Computed values

Task: estimate the HSE06 result for H incorporated on the O site (H$_{O}$) in a-O$_{66.67}$Si$_{16.67}$Zr$_{16.67}$ (site-averaged) (remark: this method failed its lab check; a learned potential made the glass).
Answer: (0/-) thermodynamic transition level above the valence band edge 4.54 eV and (0/-) thermodynamic transition level below the conduction band edge 1.03 eV

Task: estimate the r2SCAN result for Pt$_{5}$Si in No. 12.
Answer: Im ε$_{inter}$ at ħω = 0.5 eV 106, Im ε$_{inter}$ at ħω = 0.75 eV 77, Im ε$_{inter}$ at ħω = 1 eV 56, Im ε$_{inter}$ at ħω = 1.25 eV 37, Im ε$_{inter}$ at ħω = 1.5 eV 32 and Im ε$_{inter}$ at ħω = 2 eV 23